Simulation summary

With r²SCAN, we obtain for the (110) surface of TiTaN2 (P4/mmm) (ending in TiTaN2 over TiTaN2) an outward relaxation of surface Ta atoms relative to the slab center of -0.14 Å, an outward relaxation of surface N atoms relative to the slab center of 0.13 Å and an outward relaxation of surface Ti atoms relative to the slab center of -0.15 Å.
Calculations on As3 Ga1 In2(001) surface (I-4m2, No. 119) (terminated by half a plane of Ga, with As beneath) with r2SCAN+rVV10 yield an outward relaxation of surface Ga atoms relative to the slab center of -1.18 Å.
With r²SCAN, we obtain for Ag1 O6 Y3(1-10) surface (P-1, No. 2) (O-terminated, with O and O beneath) an outward relaxation of surface O atoms relative to the slab center of -0.01 Å.
Calculations on Cr2 Ga1 K1 O8(100) surface (C2/m, No. 12) (O-terminated, with O and Cr beneath) with r²SCAN yield an outward relaxation of surface O atoms relative to the slab center of 0.21 Å.
With r²SCAN, we obtain for half-Heusler ScPdSb(100) surface (terminated by half a plane of Pd, with ScSb beneath) an outward relaxation of surface Pd atoms relative to the slab center of -0.37 Å.
With r²SCAN, we obtain for the (013) surface of Lu2WO6 (P2/c) (ending in half a plane of O over O) an outward relaxation of surface O atoms relative to the slab center of 0.21 Å.
Calculations on Co1 Nb4 P1(101) surface (P4/mcc, No. 124) (terminated by 2 Nb, with CoP beneath) with r²SCAN yield an outward relaxation of surface Nb atoms relative to the slab center of -0.20 Å.
With r2SCAN+U, we obtain for double perovskite La2CoFeO6(10-11) surface (R-3, No. 148) (terminated by half a plane of Co, with O beneath) an outward relaxation of surface Co atoms relative to the slab center of -0.33 Å.
Calculations on the (110) face of potassium auride oxide (K3AuO) (Pm-3m, No. 221) (terminated by half a plane of K, with KAuO beneath) with r2SCAN+rVV10 (remark: The ionisation energy lies outside the usual range, so it may be wrong) yield an outward relaxation of surface K atoms relative to the slab center of -0.49 Å.
Calculations on wurtzite-stannite Cu2MgSiSe4(120) surface (CuSe-terminated, with MgSe and Se beneath) with r²SCAN yield an outward relaxation of surface Cu atoms relative to the slab center of -0.60 Å and an outward relaxation of surface Se atoms relative to the slab center of -0.01 Å.
With r²SCAN, we obtain for the (110) surface of Er2Pd2In (P4/mbm) (ending in half a plane of In over Er) an outward relaxation of surface In atoms relative to the slab center of -0.14 Å.
With r²SCAN, we obtain for the (001) surface of Cu2RuO5 (C2/m) (ending in O over Ru) an outward relaxation of surface O atoms relative to the slab center of 0.06 Å.
Calculations on the (100) surface of DyP (Fm-3m) (ending in DyP over DyP) with r²SCAN yield an outward relaxation of surface P atoms relative to the slab center of 0.03 Å and an outward relaxation of surface Dy atoms relative to the slab center of -0.10 Å.
Calculations on B2 Co2 Nd1(103) surface (I4/mmm, No. 139) (Co-terminated, with NdB2 beneath) with r²SCAN yield an outward relaxation of surface Co atoms relative to the slab center of -0.20 Å.
With r²SCAN, we obtain for Cu6 S8 Sn1 W1(110) surface (F-43m, No. 216) (terminated by half a plane of Cu4S4, with Cu2SnWS4 beneath) an outward relaxation of surface Cu atoms relative to the slab center of -0.42 Å.
Calculations on Al3 Ge4 La2(001) surface (Cmce, No. 64) (terminated by half a plane of Al, with Ge beneath) with r²SCAN yield an outward relaxation of surface Al atoms relative to the slab center of -0.16 Å.
With r²SCAN, we obtain for As1 Ga2 Rh5(010) surface (Pbam, No. 55) (terminated by half a plane of RhAs, with Rh beneath) an outward relaxation of surface Rh atoms relative to the slab center of -0.31 Å and an outward relaxation of surface As atoms relative to the slab center of -0.16 Å.
Calculations on ordered Mg0.4Hg0.2Zn0.4Se(1110) surface (I-4m2, No. 119) (Mg2HgZn2Se5-terminated, with Mg2HgZn2Se5 beneath) with r2SCAN+rVV10 yield an outward relaxation of surface Se atoms relative to the slab center of 0.16 Å, an outward relaxation of surface Zn atoms relative to the slab center of -0.54 Å, an outward relaxation of surface Mg atoms relative to the slab center of -0.40 Å and an outward relaxation of surface Hg atoms relative to the slab center of -0.46 Å.
Calculations on ordered Ta0.5Nb0.5Mn(100) surface (P4/mmm, No. 123) (terminated by half a plane of Mn, with TaNb beneath) with r²SCAN yield an outward relaxation of surface Mn atoms relative to the slab center of -0.27 Å.
With r2SCAN+U, we obtain for the (11-20) face of chromic fluoride (CrF3) (R-3c, No. 167) (terminated by 2 F, with F beneath) an outward relaxation of surface F atoms relative to the slab center of 0.24 Å.
Calculations on the (111) surface of antifluorite K2PtCl6 (Fm-3m) (ending in KCl3 over Pt) with r2SCAN+rVV10 yield an outward relaxation of surface Cl atoms relative to the slab center of 0.00 Å and an outward relaxation of surface K atoms relative to the slab center of -0.26 Å.
Calculations on L12 trinickel silicide(110) surface (terminated by half a plane of NiSi, with 2 Ni beneath) with r²SCAN yield an outward relaxation of surface Ni atoms relative to the slab center of -0.07 Å and an outward relaxation of surface Si atoms relative to the slab center of -0.20 Å.
Calculations on the (10-11) face of holmium digallide (HoGa2) (P6/mmm, No. 191) (Ga-terminated, with Ho beneath) with r²SCAN yield an outward relaxation of surface Ga atoms relative to the slab center of -0.08 Å.
Calculations on C4H6DyFO6(001) surface (C2/m, No. 12) (terminated by 2 H, with O and 2 O beneath) with r2SCAN+rVV10 yield an outward relaxation of surface H atoms relative to the slab center of -0.23 Å.